Simulation summary

We ran r2SCAN meta-GGA on tetragonal CsRu₂P₂ (I4/mmm) and found that its volume of the conventional unit cell (Z = 2) is 229.6 Å³. We ran revPBE on cubic monocalcium silicate perovskite (Pm3̄m) and found that its conventional cell volume is 48.14 Å³ and its number of formula units Z is 1. We ran SevenNet-0 (machine-learned potential) on Y2WMoGe2C (Cm) and found that its cell volume (Z = 2) is 262.1 Å³ and its volume per atom is 18.72 Å³. When monoclinic Ca₂NiN₂ (C2/m) is calculated with r2SCAN+rVV10, the volume of the unit cell (Z = 4) is 296.8 Å³. When trigonal Sn₅Ge₄Si₃ (P3m1) is calculated with PET-OMAD-S (machine-learned potential), the unit-cell volume is 319.4 Å³ and the number of atoms in the cell is 12. When cubic Ba₄Te₃S (Pm3̄m) is calculated with PET-OMAD-S+D3(BJ) (machine-learned potential), the unit cell volume is 303.6 Å³ and the number of atoms in the cell is 8. We ran r2SCAN+rVV10 on rhombohedral CsLu₃As₂Se₂ (R3̄m) and found that its unit cell volume (hexagonal axes) is 634.3 Å³, its number of formula units Z is 3 and its volume per atom is 26.43 Å³. When tetragonal Zr₂Ge (I4/mcm) is calculated with r2SCAN meta-GGA, the unit-cell volume (12 atoms) is 240.4 Å³.